crystal & symmetry & theory & largest eigenvalue of the hole effective mass tensor [mₑ] & density-of-states mass m$_d$* for holes [mₑ] & N$_V$ (300 K) [per cm³] & measured \\
\hline
Bi2Te3 & C2/m & HSE06+SOC & 0.33 & 0.48 & 8.4e+18 & Bi2Te3 (R-3m): hole mass 0.21 m_e (300 K) \\